{"formula": "triclinic CrO2F4", "sg": "P-1", "xc": "r²SCAN+rVV10", "O quadrupolar coupling magnitude [MHz]": 7.97, "highest nuclear quadrupole resonance frequency of oxygen [MHz]": 2.35}
{"formula": "rhombohedral TlLaSSe", "sg": "R3m", "case": "(11-20) slab, film thickness 8.6 Å", "xc": "N12-SX", "calculated energy band gap [eV]": 2.78}
{"formula": "H4NBr phase III", "case": "-0.75% axial strain in the [100] direction", "xc": "r²SCAN+D3(BJ)", "calculated smallest valence-to-conduction band gap at the same k-point [eV]": 4.979}
{"formula": "orthorhombic InBiS3", "sg": "Ama2", "xc": "r²SCAN and r²SCAN+rVV10", "highest linear electro-optical (Pockels) coefficient [pm/V]": 8.49, "largest EO figure of merit n³r [pm/V]": 208, "highest n³r normalized by the relative permittivity in the field direction [pm/V]": 8.91}
{"formula": "Al4CON2", "sg": "I-42m", "xc": "r²SCAN", "max. longitudinal piezo coefficient e [C m⁻²]": 0.40, "maximum longitudinal piezoelectric strain coefficient [pC/N]": 1.2, "largest shear piezoelectric modulus d [pC/N]": 2.2, "absolute value of the hydrostatic piezoelectric modulus dh [pC/N]": 0.0, "maximum g33 over all directions [mV m/N]": 14.8, "maximum thickness-mode electromechanical coupling coefficient k_t² [%]": 0.5}
{"formula": "triclinic WZn8Cd16Mg7Se32", "sg": "P1", "xc": "r²SCAN+rVV10", "site magnetic moment (max.) [Bohr magnetons]": 2.00, "magnetisation μ0M [T]": 0.00, "ferromagnetic stabilization energy relative to the lowest competing magnetic order [meV per magnetic atom]": -4}
{"formula": "monoclinic C22H14Cl2O", "sg": "Pc", "xc": "HSE", "calculated Eg^dir [eV]": 3.05, "calculated Eg (with SOC) [eV]": 2.65}
{"formula": "zinc-blende GaP", "sg": "F-43m", "case": "Dy on Ga's site, in the growth that favours it most", "xc": "r²SCAN with HSE06 band edges", "remark": "further charges may be stable", "E_f(q = 0, EF = E_VBM) [eV]": 2.58}
{"formula": "hexagonal MoTe2", "sg": "P-6m2", "xc": "r²SCAN+SOC", "remark": "The undoped crystal's own electrons and holes change the coefficient by 10 μV/K or more up to 10¹⁹ per cm³ at 900 K, and the second set's often at heavier doping and lower temperature too. Those values hang on the gap, and on giving electrons and holes the same relaxation time. r2SCAN usually makes a gap too narrow. HSE06 gives these bands a gap of 1.17 eV", "undoped electrical conductivity over relaxation time at 600 K [×10¹⁸ per Ω m s]": 0.0018, "undoped electrical conductivity over relaxation time at 900 K [×10¹⁸ per Ω m s]": 0.062}
{"formula": "orthorhombic C2H4N3O4PZn", "sg": "Pca21", "xc": "r²SCAN+rVV10", "nearest-neighbour O–H distance [Å]": 1.01, "nearest-neighbour N–H distance [Å]": 1.03, "nearest-neighbour C–H distance [Å]": 1.08, "nearest-neighbour C–N distance [Å]": 1.31, "nearest-neighbour P–O distance [Å]": 1.51, "nearest-neighbour Zn–O distance [Å]": 1.92}
{"formula": "B19 IrW", "xc": "SCAN", "density of electronic states g(E) within roughly 0.2 eV on either side of the Fermi level [states/eV per atom]": 0.564, "mean Fermi velocity ⟨vF⟩ [10⁵ m/s]": 6.152}
{"formula": "tetragonal Fe4VZr5", "sg": "P4/mmm", "xc": "r²SCAN", "average Bader charge of Zr [e]": 1.15, "average Bader charge of V [e]": -0.57, "average Bader charge of Fe [e]": -1.29}
{"formula": "orthorhombic PtPbS2Se2", "sg": "Imm2", "xc": "rev-vdW-DF2", "density of electronic states g(E) within roughly 0.4 eV on either side of the Fermi level [states/eV per atom]": 0.221}
{"formula": "monoclinic Pu2PaCs2Se6", "sg": "C2/m", "xc": "r²SCAN+rVV10", "hull distance [meV per atom]": 10, "crystal binding energy relative to isolated atoms [eV atom⁻¹]": 4.69, "density ρ [g/cm^3]": 6.08, "spin-orbit-corrected formation energy per atom [eV atom⁻¹]": -1.766}
{"formula": "rhombohedral BiI3", "sg": "R-3", "case": "Te_I center", "xc": "HSE", "(1+/3+) charge transition level above the VBM [eV]": 0.73, "(1+/3+) charge transition level below the CBM [eV]": 2.35, "(0/1+) charge transition level above the VBM [eV]": 0.97, "donor ionization energy (0/1+) [eV]": 2.11, "acceptor ionization energy (1-/0) [eV]": 1.07, "(1-/0) charge transition level below the CBM [eV]": 2.01}
{"formula": "CsK2IrO4", "sg": "I4/mmm", "xc": "r²SCAN", "splitting between the top valence band and the next same-spin band [eV]": 0.00}
{"formula": "orthorhombic CdCeCsSe3", "sg": "Cmcm", "case": "at T = 300 K", "xc": "r²SCAN+rVV10", "median phonon group velocity (heat-carrying modes, κ_max direction) [km s⁻¹]": 1.2, "median relaxation time of heat-carrying phonons along the highest-κ direction [ps]": 9.0}
{"formula": "triclinic HfAg2RbBr8", "sg": "P-1", "xc": "r²SCAN+rVV10", "mean atoms-in-molecules (AIM) basin volume for Rb [Å³]": 29.4, "mean atoms-in-molecules (AIM) basin volume for Ag [Å³]": 20.5, "mean atoms-in-molecules (AIM) basin volume for Hf [Å³]": 12.4, "mean atoms-in-molecules (AIM) basin volume for Br [Å³]": 35.4}
{"formula": "TbMg2", "sg": "P63/mmc", "xc": "r²SCAN", "elastic constant C11 [GPa]": 79.0, "elastic constant C12 [GPa]": 31.1, "elastic constant C13 [GPa]": 22.9, "elastic constant C33 [GPa]": 86.9, "elastic constant C44 [GPa]": 20.4}
{"formula": "rhombohedral UY3Li3Se8", "sg": "R-3m", "xc": "r²SCAN+rVV10", "magnitude of ms(U) with SOC [Bohr magnetons]": 1.84}
{"formula": "Ag2CoSn", "sg": "P63/mmc", "case": "on the lattice of Mg2CoSn", "xc": "MACE-MPA-0 (machine-learned potential)", "lowest zone-center optical phonon frequency (negative if imaginary) [cm-1]": 54.31}
{"formula": "Al2As2Te5", "sg": "P-3m1", "xc": "the RPA on formation and cohesion (on r²SCAN's orbitals)", "cohesive energy E_coh from ACFDT-RPA [eV atom⁻¹]": 2.76, "compound formation energy from RPA total energies [eV atom⁻¹]": -0.183}
{"formula": "monoclinic RuInO4", "sg": "P2/c", "case": "at T = 600 K", "xc": "r²SCAN", "κ_lat (a axis) [W m-1 K-1]": 6.1, "κL,b [W m-1 K-1]": 5.5, "lattice thermal conductivity along the c axis [W m-1 K-1]": 7.9}
{"formula": "Cs2VI4Br2", "sg": "P-1", "xc": "r²SCAN+U+rVV10", "m*h (∥ [01−1]) [m_e]": 0.63, "effective mass of holes in a direction inclined at 25° to [10−1] [m_e]": 1.6, "effective mass of holes in a direction inclined at 10° to [111] [m_e]": 11}